Computed values

AgBiCu2F8 (I422, #97)
functional: r²SCAN
phonon entropy S_ph(50 K): 42 J/(mol K)
phonon entropy S_ph(100 K): 119 J/(mol K)
phonon entropy S_ph(200 K): 253 J/(mol K)
phonon entropy S_ph(298 K): 353 J/(mol K)
phonon entropy S_ph(600 K): 548 J/(mol K)
phonon entropy S_ph(1000 K): 698 J/(mol K)

amorphous IGTO (Sn:Ga:In = 65:29:6)
functional: r2SCAN+rVV10
remark: a learned potential made the glass
vibrational entropy S_vib at 300 K: 2.33 k_B per atom
ZPE: 69.2 meV per atom

TiAs (titanium arsenide) (P6_3/mmc, #194), uniaxially strained by +4.5% along [11-20], zero transverse strain
functional: PBEsol+DMFT
Sommerfeld coefficient γ: 2.824 mJ/(mol K²)

Zr2RuIn (P4/mmm, #123), cell parameters taken from Zr2FeIn
functional: PBEsol+DMFT
Sommerfeld coefficient γ: 7.952 mJ/(mol K²)

RhCu (R-3m, #166)
functional: r²SCAN
energy above hull (E_hull): 62 meV per atom
crystal binding energy relative to isolated atoms: 4.61 eV per atom
density of states at the Fermi energy: 1.13 per eV per atom
unenhanced Sommerfeld coefficient γ: 5.34 mJ/(mol K²)
density ρ: 10.78 g/cc

Sr8Rh3IrO16 (I-4, #82)
functional: r²SCAN
energy above hull (E_hull): 0.0 meV per atom
crystal binding energy relative to isolated atoms: 5.19 eV per atom
density of states at the Fermi energy: 0.33 per eV per atom
unenhanced Sommerfeld coefficient γ: 22.1 mJ/(mol K²)
density ρ: 6.28 g/cc
SOC-corrected formation energy: -2.225 eV per atom

Mn2Fe2Ni3 (Imm2, #44)
functional: PBEsol+DMFT
Sommerfeld coefficient γ: 58.681 mJ/(mol K²)

Lu3ScO6 (R-3, #148)
functional: r2SCAN, harmonic
upper bound over lower bound of the lowest forbidden phonon frequency range (DFT-r2SCAN, 1 if there is none): 1.21
E_ZPE (r2SCAN): 61.3 meV per atom
entropy of lattice vibrations at 298 K at the r2SCAN level: 206 J/(mol K)

MoRuB (Pnma, #62)
functional: r²SCAN
energy above hull (E_hull): 69 meV per atom
crystal binding energy relative to isolated atoms: 6.32 eV per atom
density of states at the Fermi energy: 0.42 per eV per atom
unenhanced Sommerfeld coefficient γ: 2.97 mJ/(mol K²)
density ρ: 9.88 g/cc

VPdCu (P4/nmm, #129)
functional: r²SCAN
energy above hull (E_hull): 43 meV per atom
crystal binding energy relative to isolated atoms: 4.35 eV per atom
density of states at the Fermi energy: 0.57 per eV per atom
unenhanced Sommerfeld coefficient γ: 4.02 mJ/(mol K²)
density ρ: 9.20 g/cc

ScC (scandium monocarbide) (C2/c, #15)
functional: PBEsol with the coupling to phonons
γ: 2.43 mJ/(mol K²)
experiment: ScC (Fm-3m): Sommerfeld coefficient = 6 mJ/(mol K²) (low-temperature specific heat)

Cs3Tl2Cl9 (cesium nonachlorodithallate(III)) (R-3c, #167)
functional: r2SCAN+rVV10
phonon entropy S_ph(50 K): 133 J/(mol K)
phonon entropy S_ph(100 K): 290 J/(mol K)
phonon entropy S_ph(200 K): 498 J/(mol K)
phonon entropy S_ph(298 K): 630 J/(mol K)
phonon entropy S_ph(600 K): 871 J/(mol K)
phonon entropy S_ph(1000 K): 1047 J/(mol K)